Task: estimate the r²SCAN+rVV10 result for cubic GaP(100) covered by orthorhombic MoO3(100), fit 2.
Answer: shortest distance across 1.61 Å and interface dipole 1.13 eV

Task: estimate the r2SCAN result for TiMoSi [Pnma, #62].
Answer: mean Bader basin volume (Ti) 10.6 Å³, mean Bader basin volume (Mo) 17.2 Å³ and mean Bader basin volume (Si) 17.6 Å³

Q: What does r²SCAN+rVV10 give for the (10-10) surface plane of ordered Cd0.5Zn0.5Se [P3m1, #156] (ZnSe termination above CdSe, from the bulk band edges)?
A: The surface electron affinity is 4.77 eV.

Q: What does HSE06 give for Rb3AmF8 [I4/mmm]?
A: The theoretical least direct gap is 2.50 eV.

Q: What does r2SCAN give for the (011) surface plane of rossite (CaV2O6·4H2O) (H termination above H (out of OH), OH2 (out of O2H2), O (out of O2H2), H, O (out of OH), OH and Ca, from the bulk band edges)?
A: The surface ionization energy is 6.09 eV.

Q: What does HISS give for C11b Cr2Al ((110) biaxial strain, ε = -1.6%)?
A: The lowest optical phonon at the zone centre (negative if imaginary) is 265.5 cm⁻¹.

Task: estimate the PBEsol+DMFT result for TiS2O6 [P-3m1, #164] (fixed ZrS2O6 cell).
Answer: largest lasting moment of a d shell in the paramagnet 0.032 μB and largest instantaneous moment of a d shell 1.181 μB

Task: estimate the DD-RSH-CAM result for the point defect F_O in titania(B) (4i site at (0.13, 0, 0.5)) (remark: further charges may be stable).
Answer: transition level above valence band (+1/0) 3.89 eV